compound & space group & theory & mean net atomic charge of Ti from Bader analysis [e] & mean net atomic charge of Au from Bader analysis [e] & mean net atomic charge of Zn from Bader analysis [e] \\
\hline
TiAu3Zn & C2/m & r2SCAN & 1.35 & -0.65 & 0.59 \\